First-principles data

Task: estimate the r²SCAN result for Y2O(CN2)2 (space group C2/c, #15).
Answer: mean Bader basin volume (Y) 12.6 Å³, mean Bader basin volume (C) 5.3 Å³, mean Bader basin volume (O) 12.8 Å³ and mean Bader basin volume (N) 14.5 Å³

Q: What does r²SCAN give for BaAl4S7 (space group Pmn2_1, #31)?
A: The isochoric specific heat at 298 K is 0.543 J/(g K).

Q: What does r²SCAN give for AuVS2 (space group P6_3/mmc, #194)?
A: The rms displacement at 298 K (Au, c) is 0.064 Å, the rms displacement at 298 K (Au, perpendicular to c) is 0.121 Å, the rms displacement at 298 K (V, c) is 0.059 Å, the rms displacement at 298 K (V, perpendicular to c) is 0.069 Å, the rms displacement at 298 K (S, c) is 0.062 Å and the rms displacement at 298 K (S, perpendicular to c) is 0.075 Å.

Q: What does r²SCAN give for Sr3Ti2RuO9 (space group P-3m1, #164)?
A: The site moments (Ti) is -0.04 μB and the site moments (Ru) is 1.12 μB.

Task: estimate the r²SCAN result for SrBi2HfO6 (space group R3) (remark: elastically unstable).
Answer: elastic constant (C11) 109 GPa, elastic constant (C12) 106 GPa, elastic constant (C13) 30.1 GPa, elastic constant (C33) 79.6 GPa, elastic constant (C44) 20.5 GPa and elastic constant (C14) 1.1 GPa

Q: What does r²SCAN give for RbGaSnF6 (space group P3)?
A: The hole mass (in the ab plane) is 1.8 m_e and the hole mass (along c) is 13 m_e.

Task: estimate the r²SCAN+U result for Mg5Ni3O8 (space group R-3m, #166).
Answer: bulk over shear modulus 1.46, longitudinal sound speed 8.55 km/s, transverse sound speed 5.11 km/s, mean sound speed 5.66 km/s, Debye temperature 803 K and minimum lattice thermal conductivity 2.4 W/(m K)

Task: estimate the HSE result for Ba2MgAsP (space group Cmc2_1, #36).
Answer: calculated band gap 1.4 eV

Task: estimate the HSE06 + SOC result for conduction-band electrons in Na3P3O6N3H3·H2O (space group C2, #5).
Answer: Seebeck coefficient at 900 K (doping 1e+18 per cm³) -554 μV/K, Seebeck coefficient at 900 K (doping 1e+19 per cm³) -357 μV/K and Seebeck coefficient at 900 K (doping 1e+20 per cm³) -172 μV/K

Q: What does r²SCAN+rVV10 give for Ba2Ca2BiAsO (space group I4mm, #107) (at 300 K)?
A: The median speed (heat carriers along the best direction) is 1.9 km/s and the median lifetime (heat carriers along the best direction) is 13 ps.

Q: What does SevenNet-0 (machine-learned potential) give for Al3N2P (space group P3m1, #156) (+1.5% shear strain between [0001] and [11-20])?
A: The lowest optical phonon at the zone centre (negative if imaginary) is 60.10 cm⁻¹.

Task: estimate the MN15 result for YSeCl (space group Pmmn, #59).
Answer: calculated smallest direct gap 4.676 eV